crystal; symmetry; theory; remark; net magnetic moment [μB per formula unit]
MnBaSbF; P4/nmm; r²SCAN+rVV10; -; 0.00
YMn2Ge2; I4/mmm; HSE06 hybrid DFT; other calculations of this phase find no net moment; 7.99
η-carbide Al2NiTi3C; -; DFT (PBE); -; 0.00
AuAgTi; I4mm; DFT-LDA; -; 0.26